| Compound | Symmetry | Case | Method | Result |
|---|---|---|---|---|
| Cs$_3$SO$_4$F | P-43m, cubic | - | PBEsol+D4 | lowest zone-center optical phonon frequency (negative if imaginary) -27.28 cm-1; average high-frequency dielectric constant 2.503; orientationally averaged refractive index in the long-wavelength limit 1.582; birefringence (n$_e$ − n$_o$) 0.000 |
| W4Nb3 | R3m | - | MACE-MPA-0 (machine-learned potential) | lowest zone-center optical phonon frequency (negative if imaginary) 129.4 cm-1 |
| GaBAs$_2$ | R3m, rhombohedral | - | PBEsol | lowest zone-center optical phonon frequency (negative if imaginary) 81.31 cm-1 |
| InS (indium sulfide) | Pnnm, orthorhombic | (010) in-plane biaxial strain of -1.5% | r²SCAN | lowest zone-center optical phonon frequency (negative if imaginary) 42.05 cm-1; average high-frequency dielectric constant 8.079; orientationally averaged refractive index in the long-wavelength limit 2.842 |